First-principles data

HfW2O8 (P213), (110) surface, ending in O (out of Hf2W2O5) over O, W, O, O, 2 O, O, Hf2W2O4 (out of Hf2W2O5) and O | DFT (r2SCAN) | outer atoms move out from slab middle (O): -0.49 Å